Simulation summary

1. RuCo2Ni2Al5 [Cm]: HISS (remark: another spin order may be lower) magnetic moment 2.43 μB per formula unit
2. Zr12Li2O25 [P1, #1]: HSE magnetic moment 0.00 μB per formula unit
3. AgTbTe2 [P-42_1m, #113]: r2SCAN+rVV10 (remark: 4f moments left out) magnetic moment 0.00 μB per formula unit
4. α-AgSbS2 [C2/c, #15]: GGA-PBE magnetic moment 0.00 μB per formula unit
5. Ni2FeMn [Pmmm, #47]: LDA (VWN) magnetic moment 0.00 μB per formula unit
6. Al72La23Sr [P-6m2, #187]: r²SCAN magnetic moment 0.00 μB per formula unit
7. LiSbO3 [R-3, #148]: rev-vdW-DF2 magnetic moment 0.00 μB per formula unit
8. Sc2SnSb [Cmcm]: r2SCAN+rVV10 magnetic moment 0.00 μB per formula unit
9. MnPt2O4 [Fd-3m, #227]: r²SCAN (remark: another spin order may be lower) magnetic moment 3.02 μB per formula unit
10. Al2PdIr2FeTi2 [P-4m2, #115]: r²SCAN (remark: another spin order may be lower) magnetic moment 0.82 μB per formula unit
11. C14 Mn2Hf: RPBE (remark: in its own antiferromagnetic order) magnetic moment 0.00 μB per formula unit
12. CuYF6 [R-3m, #166]: r²SCAN (remark: another spin order may be lower) magnetic moment 2.0 μB per formula unit
13. Pt8Rh [I4/mmm, #139]: r²SCAN magnetic moment 4.92 μB per formula unit
14. Sm2CN2O2 [P-3m1, #164]: r²SCAN (remark: other calculations of this phase find no net moment) magnetic moment 10.00 μB per formula unit
15. Li7SbO6 [R3, #146]: r2SCANh magnetic moment 0.00 μB per formula unit
16. MnGeS3 [Cmcm, #63]: HSE (remark: another spin order may be lower) magnetic moment 4.07 μB per formula unit
17. Al2BeSeS3 [Pnma, #62]: r2SCANh magnetic moment 0.00 μB per formula unit
18. FeBi2F8 [C2/m]: WC (remark: other calculations of this phase find no net moment) magnetic moment 4.00 μB per formula unit
19. ErSBr [Pmmn, #59]: rVV10 (remark: another spin order may be lower) magnetic moment 3.00 μB per formula unit
20. PbNa2Cl6 [R-3, #148]: r2SCAN+rVV10 magnetic moment 0.00 μB per formula unit
21. C4H12CuN2O6 [C2/c, #15]: HSE06+D3(BJ) (remark: other calculations of this phase find no net moment) magnetic moment 1.0 μB per formula unit
22. Sn8Be7PtAs16 [I-4, #82]: r²SCAN magnetic moment 0.00 μB per formula unit
23. Mn2LiNaBr6 [R3, #146]: r2SCAN+U+rVV10 magnetic moment 0.00 μB per formula unit
24. cubic perovskite MgCsF3: r2SCAN+rVV10 magnetic moment 0.00 μB per formula unit
25. CoIrSc2 [P4/mmm, #123]: LDA (remark: doubtful: the smearing may have much effect on the result) magnetic moment 0.00 μB per formula unit
26. TiO5S [Cmc2_1, #36]: r2SCAN+D4 magnetic moment 0.00 μB per formula unit
27. CuBS2 [P-42m, #111]: r²SCAN magnetic moment 0.00 μB per formula unit
28. Zn2Ni2Sr3P4 [P-3m1, #164]: r²SCAN magnetic moment 0.31 μB per formula unit
29. MoBr3 [P6_3/mcm, #193]: r2SCAN+U+rVV10 magnetic moment 0.00 μB per formula unit
30. Ni3Co4 [P6_3/m, #176]: r²SCAN magnetic moment 9.45 μB per formula unit
31. CeB4 [P4/mbm, #127]: r2SCAN+D4 magnetic moment 0.17 μB per formula unit
32. MnYBO5 [C2/c, #15]: r2SCAN+U magnetic moment 0.00 μB per formula unit